Calculated properties

Ga$_{3}$Ni$_{4}$Tm$_{2}$ (Cmce) was studied in DFT (r2SCAN) (remark: 4f moments left out), where its total magnetic moment per formula unit equals 0.00 μB.
Cd$_{2}$F$_{8}$NaZn (Cmmm) was studied in DFT (r2SCAN), where its total magnetic moment per formula unit equals 0.00 μB.
MoTc$_{3}$Zr$_{2}$ (R-3m) was studied in DFT (r2SCAN), where its total magnetic moment per formula unit equals 0.00 μB.
TmTa2Pt15Sn2 (P4/mmm) was studied in DFT (r2SCAN) (remark: 4f moments left out), where its total magnetic moment per formula unit equals 0.00 μB.
Within DFT (r2SCAN), Ba3LaIr (P4/mmm) is found to have a total magnetic moment per formula unit of 0.2 μB.
Within DFT-PBEsol, Al$_{4}$CoNi$_{4}$Ru$_{2}$ (P3m1) (remark: another spin order may be lower) is found to have a total magnetic moment per formula unit of 1.23 μB.
Cl$_{6}$Cs$_{2}$CuMn (C2/m) was studied in DFT (r2SCAN), where its total magnetic moment per formula unit equals 4.0 μB.
AlSbTe (P31m) was studied in r2SCANh, where its total magnetic moment per formula unit equals 0.00 μB.